- Sr2Ni3PdGe4 (P-4m2): r2SCAN elastic stiffness constant C11 158 GPa, elastic stiffness constant C12 46.4 GPa, elastic stiffness constant C13 74.1 GPa, elastic stiffness constant C33 135 GPa, elastic stiffness constant C44 57.6 GPa, elastic stiffness constant C66 27.9 GPa
- Bi4CoFe3O12 (P1, No. 1): r2SCAN+U elastic stiffness constant C44 36.8 GPa, elastic stiffness constant C55 38.8 GPa, elastic stiffness constant C66 56.4 GPa, elastic stiffness constant C14 11.7 GPa, elastic stiffness constant C15 11.7 GPa, elastic stiffness constant C16 13.3 GPa
- RhIrPd (P-3m1, No. 164): r2SCAN elastic stiffness constant C11 492 GPa, elastic stiffness constant C12 191 GPa, elastic stiffness constant C13 152 GPa, elastic stiffness constant C33 455 GPa, elastic stiffness constant C44 90.8 GPa, elastic stiffness constant C14 27.3 GPa
- K4ZnW3O12 (P-1, No. 2): r2SCAN elastic stiffness constant C45 -1.4 GPa, elastic stiffness constant C46 1.4 GPa, elastic stiffness constant C56 1.4 GPa
- La2Pt6Sb (C2/m, No. 12): r2SCAN elastic stiffness constant C44 33.1 GPa, elastic stiffness constant C55 42.1 GPa, elastic stiffness constant C66 52.4 GPa, elastic stiffness constant C15 4.7 GPa, elastic stiffness constant C25 -10.2 GPa, elastic stiffness constant C35 11.2 GPa
- In2S3 (Cc, No. 9): r2SCAN+rVV10 elastic stiffness constant C11 51.6 GPa, elastic stiffness constant C12 19.9 GPa, elastic stiffness constant C13 16.6 GPa, elastic stiffness constant C22 48.2 GPa, elastic stiffness constant C23 10.5 GPa, elastic stiffness constant C33 71.3 GPa
- LaZr9O20 (P1, No. 1): r2SCAN elastic stiffness constant C44 49.2 GPa, elastic stiffness constant C55 98.1 GPa, elastic stiffness constant C66 93.6 GPa, elastic stiffness constant C14 15.3 GPa, elastic stiffness constant C15 5.7 GPa, elastic stiffness constant C16 15.3 GPa
- Ba4Ta2WO12 (R3m, No. 160): r2SCAN elastic stiffness constant C11 242 GPa, elastic stiffness constant C12 79.1 GPa, elastic stiffness constant C13 68.0 GPa, elastic stiffness constant C33 185 GPa, elastic stiffness constant C44 52.1 GPa, elastic stiffness constant C14 15.6 GPa
- Cs2AlF5 (Pmn21, No. 31): r2SCAN elastic stiffness constant C44 8.5 GPa, elastic stiffness constant C55 10.9 GPa, elastic stiffness constant C66 12.3 GPa
- FeB2O4 (P-1, No. 2): r2SCAN+U elastic stiffness constant C44 70.6 GPa, elastic stiffness constant C55 126 GPa, elastic stiffness constant C66 91.5 GPa, elastic stiffness constant C14 -22.1 GPa, elastic stiffness constant C15 2.2 GPa, elastic stiffness constant C16 -3.3 GPa
- Mn2Ni3Pt2 (C2/m): r2SCAN elastic stiffness constant C46 -2.3 GPa
- La2NiAu3Al4 (P-4m2, No. 115): r2SCAN elastic stiffness constant C11 168 GPa, elastic stiffness constant C12 58.4 GPa, elastic stiffness constant C13 84.2 GPa, elastic stiffness constant C33 142 GPa, elastic stiffness constant C44 27.5 GPa, elastic stiffness constant C66 29.0 GPa
- Y2O(CN2)2 (C2/c): r2SCAN elastic stiffness constant C11 200 GPa, elastic stiffness constant C12 78.1 GPa, elastic stiffness constant C13 80.0 GPa, elastic stiffness constant C22 199 GPa, elastic stiffness constant C23 75.8 GPa, elastic stiffness constant C33 216 GPa
- C8H6EuNO8 (P-1, No. 2): r2SCAN+rVV10 elastic stiffness constant C24 9.4 GPa, elastic stiffness constant C25 2.9 GPa, elastic stiffness constant C26 5.4 GPa, elastic stiffness constant C34 28.1 GPa, elastic stiffness constant C35 7.9 GPa, elastic stiffness constant C36 1.6 GPa
- ordered Hf0.5Ti0.5Al2 (F-43m, No. 216): r2SCAN elastic stiffness constant C11 275 GPa, elastic stiffness constant C12 49.4 GPa, elastic stiffness constant C44 100 GPa
- Tl6TeO12 (R-3, No. 148): r2SCAN elastic stiffness constant C11 201 GPa, elastic stiffness constant C12 118 GPa, elastic stiffness constant C13 105 GPa, elastic stiffness constant C33 178 GPa, elastic stiffness constant C44 50.0 GPa, elastic stiffness constant C14 -10.1 GPa
- PtZn2 (Cmcm): r2SCAN elastic stiffness constant C11 283 GPa, elastic stiffness constant C12 107 GPa, elastic stiffness constant C13 102 GPa, elastic stiffness constant C22 242 GPa, elastic stiffness constant C23 135 GPa, elastic stiffness constant C33 271 GPa
- orthorhombic RuB2: r2SCAN elastic stiffness constant C11 476 GPa, elastic stiffness constant C12 189 GPa, elastic stiffness constant C13 132 GPa, elastic stiffness constant C22 551 GPa, elastic stiffness constant C23 153 GPa, elastic stiffness constant C33 726 GPa
- orthorhombic Fe3B (Pnma, No. 62): r2SCAN elastic stiffness constant C44 82.7 GPa, elastic stiffness constant C55 107 GPa, elastic stiffness constant C66 169 GPa
- Ti2TaNb8 (C2/m): r2SCAN elastic stiffness constant C11 191 GPa, elastic stiffness constant C12 133 GPa, elastic stiffness constant C13 167 GPa, elastic stiffness constant C22 195 GPa, elastic stiffness constant C23 148 GPa, elastic stiffness constant C33 171 GPa
- LaPtAl (Pnma, No. 62): r2SCAN elastic stiffness constant C44 47.1 GPa, elastic stiffness constant C55 27.3 GPa, elastic stiffness constant C66 29.3 GPa
- VNiP (P-62m, No. 189): r2SCAN elastic stiffness constant C11 323 GPa, elastic stiffness constant C12 104 GPa, elastic stiffness constant C13 122 GPa, elastic stiffness constant C33 275 GPa, elastic stiffness constant C44 119 GPa
- PbCl2-type ThS2 (Pnma): r2SCAN elastic stiffness constant C44 22.6 GPa, elastic stiffness constant C55 38.6 GPa, elastic stiffness constant C66 51.0 GPa
- Y6Se5 (C2/m, No. 12): r2SCAN+rVV10 elastic stiffness constant C11 128 GPa, elastic stiffness constant C12 46.9 GPa, elastic stiffness constant C13 63.8 GPa, elastic stiffness constant C22 125 GPa, elastic stiffness constant C23 60.6 GPa, elastic stiffness constant C33 110 GPa